Calculated properties

α-AlLiO$_2$ [R$\bar{3}$m, No. 166] / DFT (LDA) / unit cell volume (hexagonal axes, Z = 3) 93.13 Å³
Nb$_2$ZrHfGe$_2$ [I4mm, No. 107] / hybrid DFT (HSE06) / unit cell volume 219.8 Å³ / number of formula units Z 2
SnGeSeTe [R3m, No. 160] / PET-OMat-S (machine-learned potential) / unit cell volume (hexagonal axes, 12 atoms) 342.0 Å³ / volume per atom 28.50 Å³
C12H10Cl2N6O8 [P-1] / r²SCAN+rVV10 / unit cell volume (38 atoms) 392.9 Å³
AlZn$_2$Mg$_2$ [P4/mbm, No. 127] / DFT (LDA) / unit cell volume 176.9 Å³ / number of formula units Z 2 / volume per atom 17.69 Å³
HfHgLi$_2$F$_8$ [I$\bar{4}$, No. 82] / DFT (r2SCAN) / unit cell volume (24 atoms) 278.6 Å³
SnY$_2$Se [R$\bar{3}$m, No. 166] / DFT (r2SCAN) / unit cell volume (hexagonal axes, 12 atoms) 328.4 Å³ / volume per atom 27.37 Å³
AlGa$_2$SbAs$_2$ [Imm2, No. 44] / DFT (PBE) / unit cell volume (12 atoms) 309.8 Å³
Ti4AuC2Sb [P-6m2] / DFT (r2SCAN) / unit cell volume (Z = 1) 114.9 Å³
TaWCo9Cu [R3m] / SevenNet-0 (machine-learned potential) / unit cell volume (hexagonal axes) 426.7 Å³ / number of formula units Z 3
WMoO6 [Pmm2] / SevenNet-0 (machine-learned potential) / unit cell volume 116.4 Å³ / number of formula units Z 1 / volume per atom 14.55 Å³
Pb2Sn2SeSTe2 [Pm] / PET-MAD-S 1.6 (machine-learned potential) / unit cell volume (8 atoms) 248.8 Å³
WZrO$_4$ [Pc, No. 7] / PET-OMat-S (machine-learned potential) / unit cell volume 141.9 Å³ / number of formula units Z 2
CuBaTeF [P4/nmm, No. 129] / HSEsol / unit cell volume 178.3 Å³ / number of atoms in the cell 8
Ga$_3$Cs [I$\bar{4}$m2, No. 119] / DFT (r2SCAN) / unit cell volume 624.7 Å³ / number of formula units Z 6 / volume per atom 26.03 Å³
Sc$_4$CsSe$_6$ [Pmm2, No. 25] / DFT (r2SCAN) / unit cell volume (Z = 2) 625.7 Å³